Calculated properties

Compound & Space group & Theory & Result \\
\hline
HgCl2 & P3m1, no. 156 & r²SCAN+rVV10 & unit cell volume (9 atoms) 228.2 Å³ \\
wurtzite MgO & P63mc & GGA-PBE & unit cell volume (4 atoms) 48.56 Å³ \\